First-principles data

Task: estimate the HSE06+SOC result for orthorhombic black P.
Answer: hole mass in the heaviest direction 0.92 m_e, hole density of states mass 0.32 m_e and effective density of valence states at 300 K 4.6e+18 per cm³
When P (Cmce) is measured, the hole mass is 0.222 m_e (black phosphorus, single crystal, cyclotron mass, field perpendicular to ac plane, 1.3-3.2 meV, cyclotron resonance).

Q: What does r2SCAN meta-GGA give for CoOF (Pmn21)?
A: The net magnetic moment is 0.0 μB/atom.